Calculated properties

r2SCAN predicts that rhombohedral Y<sub>2</sub>Os<sub>3</sub>Al [R-3m, #166] has a cell volume V (hexagonal axes) of 975.2 Å³ and a number of atoms in the cell of 54.

PBEsol gives cubic VCu<sub>3</sub> [Pm-3m, #221] a volume of the unit cell (4 atoms) of 49.22 Å³.